We ran r²SCAN+rVV10 on a WSi2(001)/Re(10-10) junction and found that its work of separation is 4.91 J/m², its shortest distance across is 2.30 Å and its contact potential is -0.17 eV.
When Pm-3m HoTl(100) on I4mm Pb2ZrTiO6(110) [perovskite (100)] is calculated with r²SCAN+rVV10 (remark: this method failed a lab check: work of separation), the work of separation is 3.33 J/m².